Calculated properties

monoclinic CsCuAu2S2 (C2/m) / PBEsol, with HSE06's band energies / acoustic-phonon resistivity share ρ_ac/ρ for electrons (nearest 5%): 0.00 % / electron momentum relaxation time: 21 fs / μ_n from full matrix elements, maximum over axes: 160 cm²/Vs / magnitude of the thermoelectric power α for electron doping of 10¹⁸ cm⁻³ within that model: 390 μV K⁻¹ / n-type density-of-states effective mass from HSE06 bands: 0.43 m_e / weighted electron mobility μ(m*_DOS/m_e)^(3/2): 28 cm²/Vs
tetragonal SrTiN2 (P4/nmm) / PBEsol, with HSE06's band energies / acoustic-phonon resistivity share ρ_ac/ρ for electrons (nearest 5%): 5 % / electron momentum relaxation time: 32 fs / μ_n from full matrix elements, maximum over axes: 290 cm²/Vs / magnitude of the thermoelectric power α for electron doping of 10¹⁸ cm⁻³ within that model: 410 μV K⁻¹ / n-type density-of-states effective mass from HSE06 bands: 0.98 m_e / acoustic-phonon share of the inverse hole mobility 1/μ_h (nearest 5%): 10 %
Li2WS4 (I-42m) / PBEsol, with HSE06's band energies / acoustic-phonon resistivity share ρ_ac/ρ for electrons (nearest 5%): 35 % / electron momentum relaxation time: 27 fs / μ_n from full matrix elements, maximum over axes: 67 cm²/Vs / magnitude of the thermoelectric power α for electron doping of 10¹⁸ cm⁻³ within that model: 420 μV K⁻¹ / n-type density-of-states effective mass from HSE06 bands: 0.80 m_e / in-plane electron mobility (ab plane): 54 cm²/Vs